{"formula": "Ca2 Sn3 Te5", "sg": "I4/mmm, #139", "xc": "r2SCAN+rVV10", "unit cell volume [Å³]": 640.0, "number of atoms in the cell": 20, "volume per atom [Å³]": 32.00}
{"formula": "Ag1 Bi1 Mg1", "sg": "C2/m, #12", "xc": "PET-OMat-S (machine-learned potential)", "unit cell volume (Z = 4) [Å³]": 301.6}
{"formula": "Ba3MoWO9", "sg": "R3c", "xc": "r2SCAN", "unit cell volume (hexagonal axes, 84 atoms) [Å³]": 1246, "volume per atom [Å³]": 14.83}
{"formula": "Ti1 W3", "sg": "Fm-3m, #225", "xc": "PET-OMAD-S (machine-learned potential)", "unit cell volume [Å³]": 248.7, "number of formula units Z": 4}
{"formula": "H6 Ir1 Pb1 Rb1", "sg": "P3m1, #156", "xc": "r2SCAN", "unit cell volume [Å³]": 129.2, "number of atoms in the cell": 9, "volume per atom [Å³]": 14.35}
{"formula": "Al1 Mg1", "sg": "P4/mmm, #123", "xc": "MACE-MPA-0 (machine-learned potential)", "unit cell volume (2 atoms) [Å³]": 38.74}
{"formula": "TlAsF6", "sg": "R-3", "xc": "PBE", "remark": "doubtful", "unit cell volume (hexagonal axes) [Å³]": 464.6, "number of formula units Z": 3, "volume per atom [Å³]": 19.36}
{"formula": "AsPO5", "sg": "Cc", "xc": "MACE-MPA-0 (machine-learned potential)", "unit cell volume [Å³]": 427.3, "number of atoms in the cell": 28, "volume per atom [Å³]": 15.26}
{"formula": "alpha-gallium oxide", "sg": "R-3c, #167", "xc": "PET-OMAD-S (machine-learned potential)", "unit cell volume (hexagonal axes, 30 atoms) [Å³]": 291.7}
{"formula": "copper(I) tetracyanoborate (CuBC4N4)", "sg": "P-43m, #215", "xc": "N12", "unit cell volume [Å³]": 155.4, "number of atoms in the cell": 10}
{"formula": "Al1 Ru1 W2", "sg": "Cmmm, #65", "xc": "PBEsol", "unit cell volume (8 atoms) [Å³]": 118.2}
{"formula": "CsCl-type cesium iodide", "xc": "PET-MAD-S 1.6+D3(BJ) (machine-learned potential)", "unit cell volume (Z = 1) [Å³]": 94.30, "volume per atom [Å³]": 47.15}